orthorhombic TaSbO4 (space group Pnna), holes
functional: r2SCAN with spin–orbit coupling
Seebeck coefficient at 900 K (doping 1e+18 per cm³): 798 μV/K
Seebeck coefficient at 900 K (doping 1e+19 per cm³): 600 μV/K
Seebeck coefficient at 900 K (doping 1e+20 per cm³): 401 μV/K
Seebeck coefficient at 900 K (doping 1e+21 per cm³): 203 μV/K

Pm-3m TlBr(100) on R-3c Al2O3(0001)
functional: r2SCAN+rVV10
work of separation: 0.760 J/m²
shortest distance across: 2.42 Å
interface dipole: -0.353 eV

orthorhombic Al5CuIrSr (space group Imm2)
functional: r2SCAN
elastic constant (C11): 159 GPa
elastic constant (C12): 56.7 GPa
elastic constant (C13): 32.0 GPa
elastic constant (C22): 176 GPa
elastic constant (C23): 56.4 GPa
elastic constant (C33): 143 GPa

trigonal W2TeSe2S (space group P3m1)
functional: r2SCAN+rVV10
states at Fermi level with spin-orbit coupling: 0.03 per eV per atom

tetragonal PdNiRu2P2 (space group P-4m2)
functional: LDA
calculated band gap: 0.00 eV

monoclinic Zn5Rh2Y4 (space group P2/m)
functional: r2SCAN
nearest neighbours (Zn–Zn): 2.59 Å
nearest neighbours (Rh–Zn): 2.64 Å
nearest neighbours (Y–Rh): 2.72 Å

scheelite-type barium tungsten oxide (space group I41/a), Cl_O center
functional: r2SCAN with HSE06 band edges
zero phonon line (hole capture at charge 0): 4.00 eV
relaxation energy (hole capture at charge 0): 1.16 eV
mean phonon energy (hole capture at charge 0): 62 meV
lower bound on the Huang Rhys factor (hole capture at charge 0): 18.8
classical barrier to nonradiative capture (hole capture at charge 0): 1.73 eV
emission peak if radiative (hole capture at charge 0): 2.84 eV

tetragonal Pd3Ni (space group I4/mmm)
functional: r2SCAN
plasma frequency: 5.54 eV
rms Fermi velocity: 3.91 ×10⁵ m/s
resistivity times mean free path: 8.07 ×10⁻¹⁶ Ω m²
lowest plasma frequency: 5.33 eV
highest plasma frequency: 5.64 eV
resistivity times mean free path along best axis: 7.49 ×10⁻¹⁶ Ω m²

orthorhombic Sn4CGe3 (space group Amm2)
functional: r2SCAN
lowest optical phonon at the zone centre (negative if imaginary): 32.44 cm⁻¹

fcc Au(111)/trigonal BaMg2P2(10-11) Schottky contact, fit 4
functional: r2SCAN+rVV10 with HSE06 band edges
remark: this method failed a lab check: a barrier's change between two metals on one substrate
electron barrier: 0.601 eV
hole barrier: 1.16 eV

CdZn3O4 (space group Pmn21), at 300 K
functional: r2SCAN
lattice thermal conductivity (a): 12 W/(m K)
lattice thermal conductivity (b): 10 W/(m K)
lattice thermal conductivity (c): 14 W/(m K)

cubic PdZnCu2 (space group Fm-3m)
functional: PBEsol
remark: doubtful: the cell and its end members may not have kept one structure
energy of mixing from CuZn and CuPd in the Pm-3m structure: -64.17 meV/atom

Ba3MgGe2 (space group Ibam)
functional: r2SCAN
remark: without LO-TO splitting
highest zone-center phonon frequency: 214 cm-1

Pnma Pd3B(001) on F-43m GaP(110)
functional: r2SCAN+rVV10
shortest distance across: 2.29 Å
interface dipole: 0.02 eV

monoclinic C9H5CrNO4 (space group P21/c), V_H center, site multiplicity 4, Wyckoff letter e, coordinates 0.47 0.16 0.99
functional: r2SCAN+rVV10 with HSE06 band edges
unpaired electrons (charge +1): 0.00
unpaired electrons (charge 0): 1
unpaired electrons (charge -1): 0.00

cubic CoSrKH6 (space group F-43m), self-trapped hole
functional: r2SCAN
trapping energy: 0.81 eV
level above valence band: 1.68 eV
distortion energy: 0.87 eV
hopping barrier: 0.30 eV

monoclinic Au3MoP2 (space group Cm)
functional: r2SCAN+rVV10
density: 12.83 g/cm³
energy above competing phases: 41 meV/atom
cohesive energy: 4.34 eV/atom
states at Fermi level: 0.24 per eV per atom

rhombohedral La3Ba5Te8 (space group R-3m)
functional: r2SCAN+rVV10
volume: 38.8 Å³/atom

ZnCoCr4O8 (space group F-43m)
functional: r2SCAN+U
energy above hull: 1 meV/atom
density: 5.27 g/cm³

orthorhombic TiGeO4 (space group Cmmm), Al_Ti center, at the chemical potential limit most favorable to the defect
functional: r2SCAN with HSE06 band edges
remark: further charges may be stable
formation energy with Fermi level at valence band top (charge -1): 1.90 eV

tetragonal IrCoTi2Y (space group I4mm)
functional: r2SCAN
field gradient Vzz (Co): -4.03 ×10²¹ V/m²
field gradient's asymmetry (Co): 0.00
quadrupole coupling size (Co): 40.9 MHz
highest NQR line (Co): 8.77 MHz

orthorhombic RuPdBaSiGe (space group C222), 1/1 superlattice
functional: PET-OMAD-S (machine-learned potential)
volume: 20.4 Å³/atom

GaSbO4 (space group P21212)
functional: r2SCAN
net magnetic moment: 0.00 μB/atom

orthorhombic Zn2LaSb2 (space group Cmcm)
functional: r2SCAN
states at the Fermi level: 0.36 per eV per atom